DFT results

At the r2SCAN level, a GaZr2C(10-11) slab [R-3m] (terminated by Ga over Zr) shows an electron work function of 3.54 eV.
According to r2SCAN, the (001) surface of Ba4AgZn3 [Pmm2] (ending in Ba over Zn and Ag) has an electron work function of 2.11 eV.
At the r2SCAN+rVV10 level, an IrLa8Se4S3(10-11) slab [R-3m] (terminated by Se (out of Se2S2) over 3 La (out of 4 La) and IrSe2S) shows an electron work function of 3.25 eV.
At the r2SCAN level, a ZnNi4Ti3(0001) slab [R-3m] (terminated by Zn over Ni) shows an electron work function of 4.44 eV.